First-principles data

Mg$_4$Hf$_3$Zr$_9$C$_3$N$_{13}$ in R3m by r2SCAN, from the optical spectrum -> plasma frequency ω$_p$ of the free electrons 4.82 eV
SrGeTe$_2$ in P4/mmm by r²SCAN -> formation energy per atom -0.89 eV/atom